YTiSbO₆ in P3̄1c (at 600 K) was studied in DFT (r2SCAN), where its lattice thermal conductivity along the a axis equals 4.3 W/(m·K), its lattice thermal conductivity along the b axis equals 4.3 W/(m·K) and its κ_lat (c axis) equals 3.5 W/(m·K). iron cobaltite in Imma (at 600 K) was studied in r²SCAN+U, where its lattice thermal conductivity along the a axis equals 14 W/(m·K), its lattice thermal conductivity along the b axis equals 13 W/(m·K) and its κ_lat (c axis) equals 13 W/(m·K).